{"formula": "CuAlCl4", "sg": "P-42c", "case": "interstitial Cu", "xc": "HSE06", "transition level above valence band (+1/-1) [eV]": 2.94, "transition level below conduction band (+1/-1) [eV]": 1.55}
{"formula": "NaSrP", "sg": "P-62m", "xc": "r2SCAN+rVV10 and r2SCAN", "mean longitudinal polar phonon [meV]": 33}
{"formula": "tetragonal ZnAgAu4Mg2", "sg": "P4/mmm, no. 123", "case": "neutral N(i) center, 32 atoms/cell", "xc": "PBEsol", "density of states within about 0.4 eV of the Fermi level [states/eV per atom]": 0.259}
{"formula": "tetragonal Ga2Ru4FeSc", "sg": "P4/mmm, no. 123", "xc": "r2SCAN + SOC", "magnetic anisotropy constant [MJ/m³]": 0.51, "magnetic anisotropy energy [meV per magnetic atom]": 0.35}